Calculated properties

Formula & Symmetry & System & Theory & Longest distance from Cs to its first shell of neighbours [Å] & Strain normal to the (100) plane [%] \\
\hline
CsI2 & C2/m & +1% biaxial strain in the (100) plane & r2SCAN & 4.346 & -0.555 \\